DFT results

LuPdCuSn (F-43m), constrained to the ScPdCuSn lattice
functional: HSE12s
remark: without LO-TO splitting
ω<sub>max</sub>(Γ): 161 cm-1

AuPO<sub>4</sub> (C2/c), conduction-band electrons
functional: HSE06+SOC
Seebeck coefficient (1e+18 cm⁻³ doping, 900 K): -807 μV/K
Seebeck coefficient (1e+19 cm⁻³ doping, 900 K): -608 μV/K
Seebeck coefficient (1e+20 cm⁻³ doping, 900 K): -410 μV/K
Seebeck coefficient (1e+21 cm⁻³ doping, 900 K): -214 μV/K

La7OsCl12 (R-3)
functional: r2SCAN+rVV10
energy above the convex hull: 82 meV per atom
cohesive energy per atom: 4.99 eV per atom
mass per unit volume: 4.10 g/cm3
ΔH<sub>f</sub> (incl. SOC): -2.296 eV per atom

BaLa<sub>2</sub>Se<sub>3</sub> (P-3m1)
functional: revTPSS
remark: doubtful: it includes the strain energy of another functional's geometry
E<sub>f</sub>: -2.1 eV per atom

Mg<sub>16</sub>GaAl<sub>12</sub> (R3m)
functional: r²SCAN
average volume per atom: 20 Å3/atom

C<sub>18</sub>H<sub>22</sub>Cl<sub>4</sub>N<sub>10</sub>O<sub>3</sub>Re<sub>2</sub> (C2/m)
functional: HSE
theoretical energy band gap: 2.6 eV

Zr4TiSe5 (C2/m)
functional: LAK
mean density of states in a window of roughly ±0.2 eV centred on E<sub>F</sub>: 0.495 states/eV per atom

C<sub>4</sub>VMo<sub>7</sub> (P3m1)
functional: GGA-PBEsol
mean density of states in a window of roughly ±0.4 eV centred on E<sub>F</sub>: 0.476 states/eV per atom
G<sub>VRH</sub>: 153.3 GPa
E<sub>VRH</sub>: 389.7 GPa
highest Γ-point phonon frequency of the simulation cell: 697.5 cm-1
alloy formation enthalpy from the P-3m1 parent compounds CV<sub>2</sub> and CMo<sub>2</sub>: -15.57 meV per atom
Poisson's ratio from the Hill-averaged bulk and shear moduli: 0.271

wurtzite GaN, Sn hopping between interstitial positions, +4 charge state
functional: RPA+ on HSE06's orbitals
remark: In r2SCAN a form with the displaced host atom further from the guest, or the host further rearranged, lies up to 0.5 eV below the lowest compact form; this method missed its lab check
migration barrier in the (0 0 1) plane: 2.10 eV

K<sub>4</sub>Nb<sub>6</sub>O<sub>17</sub> (Pna2<sub>1</sub>)
functional: vdW-DF3-opt2
E<sub>f</sub>: -2.8 eV per atom

Ag<sub>2</sub>GeSe<sub>2</sub>S (Cmc2<sub>1</sub>)
functional: r2SCAN+rVV10 shifted to the HSE06 gap
theoretical onset energy in excess of the band gap E<sub>g</sub>: 0.31 eV
photon energy hν at the 10 per micron onset of direct absorption: 2.08 eV
α<sub>direct</sub> at λ = 589 nm: 11 per μm
ideal PCE at 0.5 μm absorber thickness (direct transitions only): 23.5 %

YHf<sub>2</sub>N<sub>3</sub> (P-3m1)
functional: r²SCAN
G-modulus: 170 GPa
modulus of elasticity: 412 GPa
Poisson's ratio σ: 0.21
mass per unit volume: 10.9 g/cm3
modulus of hydrostatic compression: 241 GPa
universal elastic anisotropy (A<sub>U</sub>): 0.12

In2Se3 (Imm2), O on Se's site, site 4d at 0 0.35 0.21
functional: r2SCAN+rVV10 with HSE06 band edges
unpaired electron count at charge +1: 1
unpaired electron count at charge 0: 0.00

SrLa<sub>2</sub>SnO<sub>6</sub> (R-3)
functional: r²SCAN
elastic tensor component C<sub>11</sub>: 208 GPa
elastic tensor component C<sub>12</sub>: 92.0 GPa
elastic tensor component C<sub>13</sub>: 41.7 GPa
elastic tensor component C<sub>33</sub>: 149 GPa
elastic tensor component C<sub>44</sub>: 40.1 GPa
elastic tensor component C<sub>14</sub>: -5.0 GPa

ZrRuC (P-62m)
functional: r²SCAN
partial DOS of Zr 4d states at E<sub>F</sub> per eV and Zr atom: 0.44
partial DOS of Ru 4d states at E<sub>F</sub> per eV and Ru atom: 0.68
partial DOS of C 2p states at E<sub>F</sub> per eV and C atom: 0.14

TaNi<sub>4</sub>Al<sub>5</sub> (P4/mmm)
functional: r²SCAN
ε<sub>2</sub> at 0.5 eV excluding the intraband (Drude) term: 80
ε<sub>2</sub> at 0.75 eV excluding the intraband (Drude) term: 33
ε<sub>2</sub> at 1 eV excluding the intraband (Drude) term: 24
ε<sub>2</sub> at 1.25 eV excluding the intraband (Drude) term: 19
ε<sub>2</sub> at 1.5 eV excluding the intraband (Drude) term: 19
ε<sub>2</sub> at 2 eV excluding the intraband (Drude) term: 16